Computed values

* Ag₅Au₆Bi [Immm]: r2SCAN meta-GGA mean interband ε″ (800–2500 nm) 60
* Mg₇Pb [P6̄m2]: HSE06 hybrid DFT average volume per atom 23.3 Å³/atom
* TeS4O14 [P21/c]: r²SCAN+D4 E_latt 201.7 kJ mol⁻¹
* YIn₃Br₆ [P2₁/c]: r²SCAN+rVV10 computed band-gap energy 2.90 eV
* MnPt₉Sn₂ [P4/mmm]: r2SCAN meta-GGA total DOS at the Fermi energy calculated with SOC 0.55 per eV per atom
* Sc₂Al [I4/mmm]: r2SCAN meta-GGA mean Bader effective charge QB of Al -1.55 e
* Cu₂SiS₃(010)/CdTe(110): r²SCAN+rVV10 work of separation W_sep 0.34 J/m², shortest interatomic distance across the interface 2.56 Å, interface dipole 0.60 eV
* CaTiF₅ [C2/c], (110) slab, outermost layer F, subsurface F and F, from the bulk band edges: r²SCAN+U surface electron affinity (EA) 4.95 eV
* Wadsley–Roth Nb₉O₂₁(PO₄) [I4̄], Mn-on-Nb substitution, site 8g at 0.11 0.22 -0.01: r²SCAN with HSE06 band edges (remark: further charges may be stable; By its imaginary polar vibration the perfect crystal would distort at 0 K, and these numbers are for the undistorted form) emission bandwidth at 300 K for hole capture by a center of charge -2 0.74 eV
* V₂Ir₂GeSi [Pm]: r2SCAN meta-GGA 4p orbital population per Ge atom (occupied states) 3.1, band center ε_4p − E_VBM of occupied Ge states -3.36 eV, 3p orbital population per Si atom (occupied states) 3.0, band center ε_3p − E_VBM of occupied Si states -3.39 eV
* WSi₂(001)/NbAs(001): r²SCAN+rVV10 shortest interatomic distance across the interface 2.39 Å
* YAlC [Cmcm]: r²SCAN + spin-orbit coupling (remark: The undoped crystal's own electrons and holes change the coefficient by 10 μV/K or more up to 10²¹ per cm³ at 300 K, up to 10²¹ at 600 K and up to 10²¹ at 900 K, and the second set's often at heavier doping and lower temperature too. Those values, of which some even have their sign reversed, hang on the overlap, and on giving electrons and holes the same relaxation time. r2SCAN can close a real gap. HSE06 gives these bands no gap) intrinsic S at T = 300 K (DOS scattering model) -1 μV K⁻¹, intrinsic S at T = 600 K (DOS scattering model) 3 μV K⁻¹, intrinsic S at T = 900 K (DOS scattering model) 6 μV K⁻¹
* Au₃AsS₃ [R3c], hole carriers: r²SCAN + spin-orbit coupling thermopower at 600 K for a doping level of 1e+18 cm⁻³ 707 μV K⁻¹, thermopower at 600 K for a doping level of 1e+19 cm⁻³ 510 μV K⁻¹, thermopower at 600 K for a doping level of 1e+20 cm⁻³ 317 μV K⁻¹, thermopower at 600 K for a doping level of 1e+21 cm⁻³ 151 μV K⁻¹
* Ti4Cr [I4/m], +3% biaxial strain in the (001) plane, other dimensions held: HSE06 hybrid DFT softest optical mode frequency at q = 0 (negative if unstable) 116.8 1/cm
* Sr₂PO₃N [Pnma], C-on-N substitution, in the growth that favours it most: r²SCAN with HSE06 band edges formation energy (EF = Eg/2) 2.54 eV
* BiP₃S₂Te₄ [R3m]: rVV10 (remark: without LO-TO splitting) highest Γ-point phonon frequency 269 1/cm
* huntite-type thulium aluminum borate: HSE06 hybrid DFT (remark: 4f levels left out) computed band-gap energy 7.63 eV
* La₃Ni₂Pd₂Ge₄ [Immm]: r2SCAN meta-GGA small-sphere absorption in water over the 400–700 nm range 17 μm²/μm³, small-sphere absorption in water over the 700–1350 nm range 8.1 μm²/μm³
* lithium cuprate [Immm], at 600 K: r2SCAN meta-GGA a-axis lattice thermal conductivity of a single 100 nm grain 13 W/(m K), single-grain lattice thermal conductivity κl (b axis, 100 nm grain) 5.2 W/(m K), κL ∥ c (within one 100 nm grain) 5.9 W/(m K)
* MoFePt₂ [I4/mmm]: r2SCAN meta-GGA computed Eg (with SOC) 0.00 eV
* Ir₂FeGa [P4/mmm], Mössbauer signal from 193Ir nuclei: r2SCAN meta-GGA Ir isomer shift δ (vs. Ir metal) -0.69 mm/s
* NbMn₂Pt [P4/mmm]: r²SCAN + spin-orbit coupling MAE per unit volume -8.82 MJ/m³, E_MAE -1.1 meV per magnetic atom, magnetization due to electron spin 0.96 T
* CdZn₃Te₄ [P4̄3m]: HSE06 hybrid DFT computed band-gap energy 2.04 eV
* VO₃H [P2₁/m]: r²SCAN+rVV10 m*e (∥ layers) 2.1 mₑ, m*_DOS (electrons) 5.1 mₑ, conduction band effective density of states Nc at 300 K 2.8e+20 cm⁻³, spacing of the two lowest CBs 0.33 eV, effective mass of holes 8.8 mₑ, in-plane hole effective mass 6.3 mₑ